{"compound": "ScRh on N-terminated diamond(001)", "method": "r2SCAN meta-GGA", "energy per unit interface area [J m-2]": 1.68}
{"compound": "FeSi-type osmium monosilicide", "space_group": "P2_13", "system": "negative charge carriers (e⁻)", "method": "HSE06+SOC", "Seebeck coefficient (1e+18 cm⁻³ doping, 600 K) [μV/K]": -649, "Seebeck coefficient (1e+19 cm⁻³ doping, 600 K) [μV/K]": -570, "Seebeck coefficient (1e+20 cm⁻³ doping, 600 K) [μV/K]": -374, "Seebeck coefficient (1e+21 cm⁻³ doping, 600 K) [μV/K]": -184}
{"compound": "CsF4", "space_group": "P21/c", "method": "r2SCAN meta-GGA", "electron effective mass along b [m_e]": 7.9}
{"compound": "tetragonal CaMgS2", "space_group": "P4/mmm", "system": "(001) plane strained biaxially by +2.4%", "method": "r2SCAN meta-GGA", "elastic strain energy [meV atom⁻¹]": 10.59, "average in-plane stress (tensile positive) [GPa]": 3.311}
{"compound": "cubic Cs2CaMnCl6", "space_group": "Fm-3m", "method": "HSE06 hybrid DFT", "calculated minimum direct energy gap [eV]": 5.75}
{"compound": "monoclinic MnSnSe4", "space_group": "P2/m", "method": "r²SCAN+rVV10", "elastic constant C11 [GPa]": 110, "elastic constant C12 [GPa]": 29.9, "elastic constant C13 [GPa]": 17.5, "elastic constant C22 [GPa]": 107, "elastic constant C23 [GPa]": 12.9, "elastic constant C33 [GPa]": 28.4}
{"compound": "orthorhombic Cr2CoRh", "space_group": "Pmmm", "method": "r2SCAN meta-GGA", "intensity reflection coefficient at 450 nm [%]": 61, "intensity reflection coefficient at 550 nm [%]": 58, "intensity reflection coefficient at 633 nm [%]": 51, "intensity reflection coefficient at 650 nm [%]": 51}
{"compound": "koutekite (Cu5As2)", "system": "(110) slab, terminated by half a plane of Cu, with As and Cu beneath", "method": "r2SCAN meta-GGA", "work function [eV]": 5.05}